Calculated properties

ordered VFe2Ge0.5Si0.5 (P4/mmm, No. 123) was studied in r²SCAN, where its resistivity times mean free path along worst axis equals 19.4 ×10⁻¹⁶ Ω m².
Ba2PrOsO6 (Fm-3m, No. 225) was studied in r²SCAN (remark: 4f levels left out), where its energy above hull equals 0.0 meV/atom, its density equals 7.39 g/cm³, its net moment without 4f moments equals 0.00 μB per formula unit and its formation energy with spin-orbit coupling equals -2.633 eV/atom.
Within r²SCAN with HSE06 band edges, BaCo deposited on amorphous ZrO2 (remark: a learned potential made the glass; doubtful) is found to have a hole barrier of 4.363 eV.
Within r²SCAN and r²SCAN+rVV10, ordered SnSe0.5S1.5 (Cm, No. 8) (remark: signs depend on the cell's orientation) is found to have an ions' part of the Pockels coefficient (r23) of 0.29 pm/V, an ions' part of the Pockels coefficient (r42) of 0.25 pm/V, an ions' part of the Pockels coefficient (r11) of -0.15 pm/V, an ions' part of the Pockels coefficient (r53) of 0.09 pm/V, an ions' part of the Pockels coefficient (r31) of -0.01 pm/V and an ions' part of the Pockels coefficient (r13) of -0.22 pm/V.
Sc6RhAu5 (Cmmm, No. 65) was studied in r²SCAN, where its shear modulus equals 38.4 GPa, its Young's modulus equals 104 GPa, its Poisson ratio equals 0.35, its density equals 9.91 g/cm³ and its hydrostatic bulk modulus equals 118 GPa.
Zn3Al5 (P4/mmm, No. 123) was studied in r²SCAN, where its colour CIELAB (L*) equals 94, its colour CIELAB (a*) equals -2, its colour CIELAB (b*) equals -2 and its colour CIELAB (C*) equals 2.
Within HSE06+SOC, holes in CsAgCl2 (P4/nmm) is found to have a Seebeck coefficient at 900 K (doping 1e+18 per cm³) of 762 μV/K, a Seebeck coefficient at 900 K (doping 1e+19 per cm³) of 564 μV/K, a Seebeck coefficient at 900 K (doping 1e+20 per cm³) of 365 μV/K and a Seebeck coefficient at 900 K (doping 1e+21 per cm³) of 167 μV/K.
Within r²SCAN with HSE06 band edges, the F self-interstitial in YOF (Pnma, No. 62) (in the growth that favours it most) (remark: further charges may be stable) is found to have a formation energy with Fermi level at valence band top (charge 0) of 2.27 eV and a formation energy with Fermi level at valence band top (charge -1) of 3.44 eV.
NaV5Se8 (Cm, No. 8) was studied in r²SCAN, where its other spins edge below the valence band top equals 0.41 eV and its other spins edge above the conduction band bottom equals 0.47 eV.
Cs3LiMn2Br9 (P-3m1, No. 164) was studied in r²SCAN, where its Curie temperature equals 275 K, its mean field temperature equals 470 K and its Curie Weiss temperature equals 470 K.
Within r²SCAN, Y7Al2Te2 (Imm2, No. 44) is found to have a mean Bader basin volume (Y) of 21.4 Å³, a mean Bader basin volume (Al) of 41.0 Å³ and a mean Bader basin volume (Te) of 42.1 Å³.
Within GGA-PBEsol, Sc3Ga4Ge2 (P-62m, No. 189) is found to have an elastic constant C33 of 143.0 GPa, an elastic constant C44 of 46.74 GPa, a Poisson's ratio (Hill average) of 0.290, a longitudinal speed of sound in a polycrystal of 4.955 km/s, a transverse speed of sound in a polycrystal of 2.694 km/s and an elastic Debye temperature of 345.0 K.
Within r²SCAN, K2Hg7 (P-3m1, No. 164) is found to have a unscreened plasma energy of free electrons of 3.96 eV, a least unscreened plasma energy over polarisations of 3.71 eV, a lowest plasmon of 6.53 eV, a sunlight absorbed by an opaque piece of 45 %, a daylight through a 10 nm film of 35 % and a width of hyperbolic range of 0.00 eV.
Within r²SCAN and r²SCAN+rVV10, ordered Mg0.5Hg0.5Te (P-4m2, No. 115) (remark: signs depend on the cell's orientation) is found to have an ions' part of the Pockels coefficient (r51) of 6.18 pm/V and an ions' part of the Pockels coefficient (r13) of 1.79 pm/V.
W2MoSe6 (P-6m2, No. 187) (-0.75% biaxial strain in the (0001) plane) was studied in HSE06+D3, where its mean electron mass equals 0.51 m_e.
Within r²SCAN, Pd4Sn3Ge (Pm) is found to have an energy of formation of -0.47 eV/atom.